Formula, Space group, System, Theory, Remark, Result, observed
Ti2TaAl3, Cmmm, -, PBEsol+DMFT, -, coefficient of the T-linear term in the electronic heat capacity 10.314 mJ/(mol K²), -
orthorhombic Ag5Au3, "Cmmm, #65", -, r2SCAN, -, energy above the hull (EAH) 3 meV atom⁻¹; cohesive energy of the solid 3.14 eV atom⁻¹; D(E_F) 0.24 per eV per atom; unrenormalised electronic heat capacity coefficient 4.56 mJ/(mol K²); ρ_calc 13.51 g cm⁻³; formation energy with SOC -0.064 eV atom⁻¹, -
MnNiZn, Cmcm, -, "r2SCAN, quasi-harmonic to first order, at constant pressure, with the electrons' part, if any", -, heat capacity at constant pressure at room temperature (r2SCAN) 72.6 J/(mol K), -
rhombohedral Y3InO6, "R-3, #148", -, "r2SCAN, harmonic, at constant volume", -, harmonic heat capacity at 298 K by r2SCAN 201 J/(mol K), -
Fe3Co5, Fmmm, -, r2SCAN, -, energy above the hull (EAH) 53 meV atom⁻¹; cohesive energy of the solid 4.82 eV atom⁻¹; D(E_F) 0.58 per eV per atom; unrenormalised electronic heat capacity coefficient 11.04 mJ/(mol K²); ρ_calc 8.50 g cm⁻³, -
monoclinic Li5NbO5, "C2/c, #15", -, r2SCAN, -, constant-volume heat capacity at 50 K 15 J/(mol K); constant-volume heat capacity at 100 K 60 J/(mol K); constant-volume heat capacity at 200 K 151 J/(mol K); constant-volume heat capacity at 298 K 200 J/(mol K); constant-volume heat capacity at 600 K 252 J/(mol K); constant-volume heat capacity at 1000 K 266 J/(mol K), -
In2TeO6, P321, -, "r2SCAN, quasi-harmonic to first order, at constant pressure, with the electrons' part, if any", -, heat capacity at constant pressure at room temperature (r2SCAN) 169.2 J/(mol K), -
IrPtAg, P4/nmm, -, r2SCAN, -, energy above the hull (EAH) 57 meV atom⁻¹; cohesive energy of the solid 5.22 eV atom⁻¹; D(E_F) 0.61 per eV per atom; unrenormalised electronic heat capacity coefficient 4.29 mJ/(mol K²); ρ_calc 17.74 g cm⁻³; formation energy with SOC 0.006 eV atom⁻¹, -
tetragonal Yb5Co4Ge10, "P4/mbm, #127", -, r2SCAN, -, energy above the hull (EAH) 13 meV atom⁻¹; cohesive energy of the solid 4.09 eV atom⁻¹; D(E_F) 1.08 per eV per atom; unrenormalised electronic heat capacity coefficient 48.4 mJ/(mol K²); ρ_calc 9.12 g cm⁻³; formation energy with SOC -0.536 eV atom⁻¹, "density 9.1812 g/cm³ (single crystal, 293 K, X-ray density, single-crystal X-ray diffraction)"
Au6AlBi, P4/mmm, -, r2SCAN, -, energy above the hull (EAH) 47 meV atom⁻¹; cohesive energy of the solid 3.39 eV atom⁻¹; D(E_F) 0.34 per eV per atom; unrenormalised electronic heat capacity coefficient 6.32 mJ/(mol K²); ρ_calc 14.61 g cm⁻³; formation energy with SOC -0.085 eV atom⁻¹, -
Ni8AgAu, P2/m, -, PBEsol+DMFT, -, coefficient of the T-linear term in the electronic heat capacity 257.2 mJ/(mol K²), -
tetragonal HoAu2, "I4/mmm, #139", -, r2SCAN, 4f levels left out, energy above the hull (EAH) 0.0 meV atom⁻¹; D(E_F) 0.33 per eV per atom; unrenormalised electronic heat capacity coefficient 2.31 mJ/(mol K²); ρ_calc 15.14 g cm⁻³; formation energy with SOC -0.958 eV atom⁻¹, -
B2 LiAg, -, -, r2SCAN, -, constant-volume heat capacity at 50 K 18.6 J/(mol K); constant-volume heat capacity at 100 K 28.0 J/(mol K); constant-volume heat capacity at 200 K 40.2 J/(mol K); constant-volume heat capacity at 298 K 45.0 J/(mol K); constant-volume heat capacity at 600 K 48.6 J/(mol K); constant-volume heat capacity at 1000 K 49.4 J/(mol K), -
monoclinic Bi12NiO20, "C2, #5", -, r2SCAN+U, -, vib. entropy (50 K) 152 J/(mol K); vib. entropy (100 K) 366 J/(mol K); vib. entropy (200 K) 716 J/(mol K); vib. entropy (298 K) 977 J/(mol K); vib. entropy (600 K) 1502 J/(mol K); vib. entropy (1000 K) 1911 J/(mol K), -
hexagonal TiIn3C3, "P6_3/mmc, #194", at the lattice parameters of ScIn3C3, PBEsol+DMFT, -, coefficient of the T-linear term in the electronic heat capacity 18.585 mJ/(mol K²), -
tetragonal TiNb4Mn5, "P4/mmm, #123", -, r2SCAN, -, cohesive energy of the solid 4.66 eV atom⁻¹; D(E_F) 0.35 per eV per atom; unrenormalised electronic heat capacity coefficient 8.3 mJ/(mol K²); ρ_calc 8.25 g cm⁻³, -
orthorhombic BaAl2O4, "Ama2, #40", -, r2SCAN, -, vib. entropy (50 K) 15.4 J/(mol K); vib. entropy (100 K) 43.4 J/(mol K); vib. entropy (200 K) 95.2 J/(mol K); vib. entropy (298 K) 139.3 J/(mol K); vib. entropy (600 K) 238.7 J/(mol K); vib. entropy (1000 K) 322.0 J/(mol K), "BaAl2O4 (hexagonal, P63): standard entropy 148.5 J/(mol K) (298 K)"
cubic V6NiAu, "Pm-3, #200", -, r2SCAN, -, energy above the hull (EAH) 32 meV atom⁻¹; cohesive energy of the solid 4.63 eV atom⁻¹; D(E_F) 0.98 per eV per atom; unrenormalised electronic heat capacity coefficient 18.56 mJ/(mol K²); ρ_calc 8.60 g cm⁻³; formation energy with SOC -0.134 eV atom⁻¹, -
tetragonal Al2ZrS5, "I-4m2, #119", -, "PET-MAD, harmonic, on a structure that the potential relaxed and DFT didn't", -, MLIP ratio of the top to the bottom of the first phonon gap (1 if gapless) 1; zero-point energy from a machine-learned potential 46.9 meV atom⁻¹; vibrational entropy at 298 K from a machine-learning potential 196.8 J/(mol K), -
orthorhombic MgGa3Sn, "Pmmn, #59", -, r2SCAN, -, energy above the hull (EAH) 183 meV atom⁻¹; cohesive energy of the solid 2.61 eV atom⁻¹; D(E_F) 0.39 per eV per atom; unrenormalised electronic heat capacity coefficient 4.55 mJ/(mol K²); ρ_calc 5.58 g cm⁻³; formation energy with SOC 0.089 eV atom⁻¹, -
Ti6CoN, P-1, -, r2SCAN, -, energy above the hull (EAH) 87 meV atom⁻¹; cohesive energy of the solid 5.26 eV atom⁻¹; D(E_F) 0.67 per eV per atom; unrenormalised electronic heat capacity coefficient 12.56 mJ/(mol K²); ρ_calc 5.14 g cm⁻³, -
orthorhombic TaAg2Au8, "Immm, #71", -, r2SCAN, -, energy above the hull (EAH) 98 meV atom⁻¹; cohesive energy of the solid 3.71 eV atom⁻¹; D(E_F) 0.39 per eV per atom; unrenormalised electronic heat capacity coefficient 10.1 mJ/(mol K²); ρ_calc 16.21 g cm⁻³; formation energy with SOC 0.014 eV atom⁻¹, -
triclinic Tl2SiSe3, "P-1, #2", -, r2SCAN+rVV10, -, constant-volume heat capacity at 50 K 82.2 J/(mol K); constant-volume heat capacity at 100 K 111.0 J/(mol K); constant-volume heat capacity at 200 K 132.6 J/(mol K); constant-volume heat capacity at 298 K 140.4 J/(mol K); constant-volume heat capacity at 600 K 147.0 J/(mol K); constant-volume heat capacity at 1000 K 148.8 J/(mol K), -
Sc4Zn3Al, R-3m, -, r2SCAN, -, energy above the hull (EAH) 0.0 meV atom⁻¹; cohesive energy of the solid 3.44 eV atom⁻¹; D(E_F) 0.70 per eV per atom; unrenormalised electronic heat capacity coefficient 13.28 mJ/(mol K²); ρ_calc 4.47 g cm⁻³, -